DFT results

When CB electrons in silver titanate (C2/c) is calculated with HSE06 with spin–orbit coupling, the peak relaxation-time-normalized power factor at 300 K is 6.2 ×10¹⁰ W/(m K² s), the peak relaxation-time-normalized power factor at 600 K is 15 ×10¹⁰ W/(m K² s) and the peak relaxation-time-normalized power factor at 900 K is 21 ×10¹⁰ W/(m K² s). When hole carriers in CaMg$_2$P$_2$ (P$\bar{3}$m1) is calculated with HSE06 with spin–orbit coupling, the (PF/τ)_max (300 K, abs(S) ≥ 100 μV/K) is 4.3 ×10¹⁰ W/(m K² s) and the (PF/τ)_max (600 K, abs(S) ≥ 100 μV/K) is 27 ×10¹⁰ W/(m K² s). When CB electrons in silver cyanate (P2$_1$/m) is calculated with HSE06 with spin–orbit coupling, the (PF/τ)_max (300 K, abs(S) ≥ 100 μV/K) is 9.6 ×10¹⁰ W/(m K² s). We ran r²SCAN with spin–orbit coupling on CB electrons in boron (Pnnm) and found that its peak relaxation-time-normalized power factor at 300 K is 19 ×10¹⁰ W/(m K² s), its peak relaxation-time-normalized power factor at 600 K is 47 ×10¹⁰ W/(m K² s) and its peak relaxation-time-normalized power factor at 900 K is 72 ×10¹⁰ W/(m K² s).